Calculated properties

We ran r2SCAN shifted to the HSE06 gap on Sc2O2S (P6_3/mmc, No. 194) and found that its refractive index at 589 nm (E ⊥ c) is 2.44 and its refractive index nc at 589 nm is 2.47.
We ran r2SCAN on Sr2ScVO6 (Fm-3m, No. 225) and found that its bulk modulus divided by modulus of rigidity is 1.68, its longitudinal elastic wave velocity (vl) is 7.85 km/s, its shear sound velocity is 4.52 km/s, its average speed of sound is 5.02 km/s, its Debye temperature TD is 649 K and its minimal lattice thermal conductivity (k_min) is 1.8 W/(m·K).
We ran r2SCAN+rVV10 with HSE06 band edges on Sn on Bi's site in BiPS4 (Ibca) (site 8e at 0 0.25 0.11) and found that its zero-phonon energy for electron capture at a centre of charge 0 is 1.39 eV, its Franck–Condon relaxation energy on electron trapping by the 0 charge state is 0.62 eV, its average phonon energy for electron capture in charge state 0 is 31 meV, its HR factor S, lower limit (e⁻ capture, charge state 0) is 20.0, its classical nonradiative multiphonon (NMP) barrier for electron capture in charge state 0 is 0.24 eV and its PL peak position for radiative electron capture by the 0 charge state is 0.77 eV.
We ran PBEsol on ZrTa5 (Cmmm, No. 65) and found that its volume per atom is 18 Å³/atom.
We ran r2SCAN+DMFT at 600 K with J = 0.45 eV and a fixed double counting on B2 MnZn (Pm-3m, No. 221) (j: 0.45, double counting: fixed, bands: r2scan, kelvin: 600) and found that its relative resistivity variation (assumed scattering rate 1/τ → 0.1/τ) is 10 %, its DMFT power factor in the paramagnetic state at 600 K is 0.2 μW/(cm K²) and its electronic thermal conductivity κe in the paramagnetic state at 600 K from DMFT is 8.9 W/(m·K).
When SrSn5Te6 (C2/m, No. 12) is calculated with r2SCAN+rVV10, the stiffness coefficient c11 is 78.9 GPa, the stiffness coefficient c12 is 19.7 GPa, the stiffness coefficient c13 is 34.4 GPa, the stiffness coefficient c22 is 78.6 GPa, the stiffness coefficient c23 is 35.0 GPa and the stiffness coefficient c33 is 63.9 GPa.
We ran r2SCAN on W (Pm-3n) (+2% uniaxial strain along [111], other dimensions held) and found that its mean nearest-neighbor separation is 2.618 Å, its shortest W–neighbor distance in the first coordination shell is 2.547 Å and its maximum first-shell bond length around tungsten is 3.152 Å.
When CaLa2Ru (P2_1/m, No. 11) is calculated with r2SCAN, the electric field gradient Vzz at Ca is 0.69 ×10²¹ V/m², the Ca-site field-gradient asymmetry parameter is 0.88, the unsigned quadrupole coupling constant (QCC) of Ca is 0.684 MHz, the highest Ca NQR frequency is 0.134 MHz, the electric field gradient Vzz at Ru is -9.18 ×10²¹ V/m² and the Ru-site field-gradient asymmetry parameter is 0.68.
When CaGeSe2 (P4/mmm, No. 123) is calculated with r2SCAN, the formation energy relative to the convex hull is 81 meV atom⁻¹, the cohesive energy is 3.95 eV per atom and the mass density is 4.61 g cm⁻³.
When RbKCdCl4 (I4mm, No. 107) is calculated with r2SCAN+rVV10, the average atomic basin volume of rubidium from Bader analysis is 28.8 Å³, the average atomic basin volume of potassium from Bader analysis is 23.3 Å³, the average atomic basin volume of cadmium from Bader analysis is 15.0 Å³ and the average atomic basin volume of chlorine from Bader analysis is 33.9 Å³.
When K3GaSb2 (Ibam, No. 72) is calculated with HSE06, the calculated E_gap is 1.3 eV.
When strontianite (SrCO3) (T/K = 600) is calculated with r2SCAN, the median heat-carrier speed is 2.7 km/s.
When the (10-11) surface of CsMgBe3F9 (P-6c2) is calculated with r2SCAN, the surface formation energy is 0.6 J m⁻².
When AuGeAs (C2, No. 5) is calculated with r2SCAN, the As–As nearest-neighbor distance is 2.45 Å, the dNN(Ge–As) is 2.46 Å and the dNN(Au–Ge) is 2.48 Å.
We ran r2SCAN on Zr9S2 (I4_1/amd, No. 141) (T/K = 300) and found that its phonon frequency below which 50% of the heat is carried is 47 1/cm and its phonon frequency below which 90% of the heat is carried is 112 1/cm.
We ran r2SCAN+rVV10 shifted to the HSE06 gap on Ba9As4S15 (R3m, No. 160) and found that its optical absorption edge at 1 μm⁻¹ (direct transitions only) is 2.93 eV, its calculated excess of the optical onset over the energy gap is 0.18 eV, its optical absorption edge at 10 μm⁻¹ (direct transitions only) is 3.44 eV, its direct optical absorption coefficient α at λ = 589 nm is 0.00 per μm and its limiting efficiency of a 0.5-micrometre-thick solar cell based on the direct absorption spectrum is 5.0 %.
When Cmcm DyCl3(010) on F-43m CdS(110) is calculated with r2SCAN+rVV10 with HSE06 band edges (remark: 4f levels left out), the valence-band edge of DyCl3 above that of CdS is -1.96 eV and the conduction-band edge of DyCl3 above that of CdS is 0.716 eV.
We ran HSE06 on a substitutional nitrogen impurity at the oxygen site in Sm(IO3)3 (P2_1/c, No. 14) (4e Wyckoff site, (x, y, z) = (0.36, 0.66, 0.05)) (remark: 4f levels left out) and found that its (+3/+2) CTL above the VBM is 0.22 eV, its (+3/+2) CTL below the CBM is 4.77 eV, its (0/-1) CTL above the VBM is 2.93 eV and its (0/-1) CTL below the CBM is 2.06 eV.
When LuPdGa2 (Cmcm, No. 63) is calculated with r2SCAN, the mass density is 9.91 g cm⁻³, the ΔE vs. competing phases is -33 meV atom⁻¹, the cohesive energy is 4.34 eV per atom and the density of states at the Fermi level is 0.34 per eV per atom.
We ran PBEsol on ScInSnAl (Pmmm, No. 47) (remark: doubtful) and found that its ⟨vF⟩ is 5.954 10⁵ m/s.
We ran HSE06 on CaAg2S2 (P-3m1) (at 10 GPa) and found that its calculated E_gap is 2.1 eV.
When cubic ZnS is calculated with r2SCAN, the square root of the per-axis mean-square displacement (MSD) of Zn at 0 K is 0.047 Å and the square root of the per-axis mean-square displacement (MSD) of S at 0 K is 0.049 Å.
When V3In (Pm-3n, No. 223) is calculated with r2SCAN, the volume per atom is 16 Å³/atom.
When BaMnAgP (P4/nmm, No. 129) is calculated with r2SCAN, the E_form is -0.7 eV per atom.
When La2RhAu3Al4 (P-4m2, No. 115) is calculated with r2SCAN, the electric field gradient Vzz at La is 4.93 ×10²¹ V/m², the La-site field-gradient asymmetry parameter is 0.04, the unsigned quadrupole coupling constant (QCC) of La is 24.6 MHz, the highest La NQR frequency is 5.26 MHz and the Rh-site field-gradient asymmetry parameter is 0.00.
We ran r2SCAN with HSE06 band edges on a lithium interstitial in Li2HfO3 (C2/c, No. 15) (growth conditions giving the lowest defect formation energy) (remark: further charges may be stable) and found that its defect formation energy at mid-gap is -0.52 eV.
When V6IrAl (Pm-3) is calculated with r2SCAN, the DOS at the Fermi level (SOC included) is 0.85 per eV per atom and the E_coh with spin-orbit coupling is 5.12 eV per atom.
We ran HSE06, with r2SCAN's spin-orbit correction on CdAs2 (I4_122, No. 98) and found that its calculated band-gap energy (Eg) in the PV cell is 0.91 eV. When it is measured, the band gap is 1.0 eV (approximate value, crystalline).
When MgHfN2 (I4_1/amd, No. 141) is calculated with TASK, the calculated E_gap is 1.6 eV.
We ran HSE06 + spin-orbit coupling on ordered CdSn0.5Ge0.5P2 (I-4, No. 82) and found that its thermoelectric power of the undoped crystal at 900 K with density-of-states scattering is -794 μV K⁻¹.
We ran r2SCAN+rVV10 on C16H16Br2O4S2 (C2/c, No. 15) and found that its unsigned quadrupole coupling constant (QCC) of Br is 598 MHz and its highest Br NQR frequency is 299 MHz.
When O on As's site in Cd2SnSiAs4 (I-4) is calculated with r2SCAN+rVV10 with HSE06 band edges (remark: further charges may be stable), the zero-phonon energy for electron capture at a centre of charge 0 is 0.55 eV, the Franck–Condon relaxation energy on electron trapping by the 0 charge state is 0.63 eV, the average phonon energy for electron capture in charge state 0 is 25 meV and the classical nonradiative multiphonon (NMP) barrier for electron capture in charge state 0 is 0.00 eV.